Calculated properties

Within r2SCAN+rVV10, SrTiO3(100) [Pm-3m] deposited on SrCuAs(10-10) [P63/mmc] is found to have a work of separation per unit area of 0.80 J m⁻², a minimum distance across the interface d_min of 1.97 Å and a dipole potential step across the interface of 0.22 eV.
Within r2SCAN+rVV10, In(001) [I4/mmm] deposited on InGaN2(010) [Pmc21] [wurtzite (10-10)] (remark: this method failed a lab check: work of separation) is found to have a work of separation per unit area of 1.60 J m⁻².
Within r2SCAN+rVV10, Ni3S2(10-11) [R32] deposited on SiC2N4(100) [Pn-3m] (remark: this method failed a lab check: work of separation) is found to have a work of separation per unit area of 0.14 J m⁻².
Within r2SCAN+rVV10, Pnma La2TiO5(010) on R-3m NaHoS2(10-14) is found to have a work of separation per unit area of 0.803 J m⁻², a minimum distance across the interface d_min of 2.22 Å and a dipole potential step across the interface of -1.50 eV.
Within r2SCAN+rVV10, Fm-3m KI(100) on C2/c ZnSiO3(110) is found to have a work of separation per unit area of 0.511 J m⁻², a minimum distance across the interface d_min of 2.55 Å and a dipole potential step across the interface of -1.60 eV.
Within r2SCAN+rVV10, NbN(10-10) [P-6m2] deposited on TbHg(110) [Pm-3m] is found to have a work of separation per unit area of 2.52 J m⁻², a minimum distance across the interface d_min of 2.24 Å and a contact potential Vc of 1.77 eV.
Within r2SCAN+rVV10, AlF3(10-11) [R-3c] deposited on Te2SO7(010) [Pmn21] is found to have a work of separation per unit area of 0.50 J m⁻², a minimum distance across the interface d_min of 1.90 Å and a dipole potential step across the interface of 2.47 eV.
P-6m2 WN(10-10) on F-43m SiGe(110) was studied in r2SCAN+rVV10 (remark: this method failed a lab check: work of separation), where its work of separation per unit area equals 1.17 J m⁻².
SiGe(110) [F-43m] deposited on Zr3GeO8(101) [I-42m] was studied in r2SCAN+rVV10, where its work of separation per unit area equals 1.51 J m⁻², its minimum distance across the interface d_min equals 1.65 Å and its dipole potential step across the interface equals 1.65 eV.
Im-3m Cr(100) on P-31m BaSb2O6(11-20) was studied in r2SCAN+rVV10 (remark: this method failed a lab check: work of separation), where its work of separation per unit area equals 3.07 J m⁻².
CdAs2O6(10-11) [P-31m] deposited on ZnSe(110) [F-43m] was studied in r2SCAN+rVV10, where its work of separation per unit area equals 0.41 J m⁻², its minimum distance across the interface d_min equals 2.00 Å and its dipole potential step across the interface equals 0.51 eV.
NaF(100) [Fm-3m] deposited on CdCl2(0001) [R-3m] was studied in r2SCAN+rVV10, where its work of separation per unit area equals 0.205 J m⁻², its minimum distance across the interface d_min equals 2.95 Å and its dipole potential step across the interface equals -0.280 eV.